Q: What does HSE06 give for ordered Sr0.25Ca0.75TiO3 (space group Pm)?
A: The conventional cell volume is 226.0 Å³ and the number of atoms in the cell is 20.